MnP4 in Cc, As at the P position, under growth conditions most conducive to the defect, on the 4a site at (0.2, 0.25, 0.44)
functional: r2SCAN with HSE06 band edges
E_form at the VBM (q = -1): 1.56 eV
E_form at the VBM (q = -2): 3.24 eV

Gd4IrIn in F-43m
functional: r2SCAN
logarithmic volume derivative of the magnetic moment: 0.07
B: 64.9 GPa

Sc3Cu4 in I4/mmm, (001)-plane biaxial strain: -1.6%
functional: r2SCAN+rVV10
net magnetization: 0.15 μB/atom

SnIrS in P2_1/c
functional: r2SCAN
electron effective mass along the b axis: 0.36 m_0
effective mass of electrons at an angle of 2° to the normal of the ab plane: 0.74 m_0
electron effective mass at 2° from the a axis: 1.5 m_0

C14H10Cl2N2O in P-1
functional: r2SCAN+rVV10
carbon 2p occupation number per atom: 2.7
occupied C 2p band centre relative to the VBM: -4.73 eV
hydrogen 1s occupation number per atom: 0.6
occupied H 1s band centre relative to the VBM: -5.89 eV
oxygen 2p occupation number per atom: 4.7
occupied O 2p band centre relative to the VBM: -2.99 eV

Be2PN3 in Cmc21, Cu on Be's site
functional: r2SCAN with HSE06 band edges
(+2/+1) CTL above the VBM: 0.12 eV
(+2/+1) CTL below the CBM: 6.21 eV
(+1/0) CTL above the VBM: 1.21 eV
(+1/0) CTL below the CBM: 5.12 eV
(0/-1) CTL above the VBM: 2.87 eV
(0/-1) CTL below the CBM: 3.46 eV

MoMnCu6 in P-6m2, fixed MoMnCo6 cell
functional: r2SCAN
average distance from each atom to its closest neighbor: 2.473 Å
mean bond length between the Cu site and its 12 nearest neighbours: 2.522 Å

Ag2AsHSe4 in P1
functional: r2SCAN shifted to the HSE06 gap
refractive index n at 16° from [010] (λ = 589 nm): 3.41
589 nm refractive index along an indicatrix axis inclined at 43° to a: 3.46
589 nm refractive index along an indicatrix axis inclined at 49° to a: 4.07

SrGa2 in P6/mmm
functional: r2SCAN
formation enthalpy: -0.60 eV atom⁻¹

rock-salt CaSe in Fm-3m, Eu on Ca's site
functional: r2SCAN+rVV10 with HSE06 band edges
zero-phonon line energy E_ZPL for capture of an electron by the defect with charge +1: 2.08 eV
d_FC (electron capture, initial charge state +1): 0.27 eV
average phonon energy ⟨ħω⟩ for electron trapping at a defect of charge +1: 25 meV
lower limit of the Huang-Rhys parameter for electron capture at q = +1: 10.8
classical CC-diagram barrier to nonradiative electron trapping by a defect of charge +1: 3.00 eV
peak photon energy emitted if electron capture by the +1 charge state is radiative: 1.81 eV

Sr3AsClBr2 in P4/mmm, (001)-plane biaxial strain: -0.5%
functional: HSE06
electron effective mass m*: 0.40 m_0

LaPtZn2 in Cmcm
functional: r2SCAN
La 5d partial density of states at the Fermi level per eV per La atom: 0.74
La 4f partial density of states at the Fermi level per eV per La atom: 0.11
Pt 5d partial density of states at the Fermi level per eV per Pt atom: 0.14
Zn 3d partial density of states at the Fermi level per eV per Zn atom: 0.008

RbIn2 in Imma, fixed CsIn2 cell
functional: PBEsol
remark: without LO-TO splitting
top zone-centre optical mode: 111 cm-1

RbMgBi in P4/nmm
functional: r2SCAN
G: 13 GPa
Young's modulus (Y): 31 GPa

Tl2CuMgCl5 in Cmc21
functional: r2SCAN+rVV10
⟨V_Bader⟩(Tl): 29.2 Å³
⟨V_Bader⟩(Cu): 15.4 Å³
⟨V_Bader⟩(Mg): 5.7 Å³
⟨V_Bader⟩(Cl): 28.9 Å³

InGa2Al3Sb4P2 in P1
functional: PBEsol
electron effective mass m*: 0.08 m_0

Bi3Se3S in P21/m
functional: r2SCAN+rVV10
EFG tensor eigenvalue V_zz for S: 3.87 ×10²¹ V/m²
η_Q(S): 0.42
magnitude of the S quadrupole coupling constant: 6.49 MHz
highest S NQR frequency: 3.34 MHz

MgV3I8 in C2/m
functional: HSE06
computed minimum vertical gap between the valence and conduction bands: 3.82 eV
computed E_g (with SOC): 3.67 eV

CuSi2P3 in Cc, Cu self-interstitial
functional: r2SCAN with HSE06 band edges
(+1/0) CTL above the VBM: 0.94 eV
(+1/0) CTL below the CBM: 0.04 eV

La2Pd9Al in Cmmm
functional: r2SCAN
hyperbolic spectral bandwidth Δ(ħω): 0.00 eV
absorptive part ε_2 of the interband dielectric function averaged from 800 to 2500 nm: 36

ZrTe3 in P2_1/m, (10-1) slab, outermost layer Te, subsurface 2 Te
functional: r2SCAN+rVV10
work function: 4.64 eV

V2P3O10 in P2_1/m
functional: r2SCAN+U
bulk modulus divided by modulus of rigidity: 2.07
longitudinal speed of sound: 7.75 km s⁻¹
transverse sound velocity: 4.20 km s⁻¹
mean sound speed: 4.69 km s⁻¹
Debye temperature T_D: 616 K
κ_L,min: 1.7 W m⁻¹ K⁻¹

Ba2MgNbO6 in Fm-3m
functional: r2SCAN
net magnetization: 0.10 μB/atom

NaAgSn2F10·2H2O in P1
functional: r2SCAN
net magnetization: 0.00 μB/atom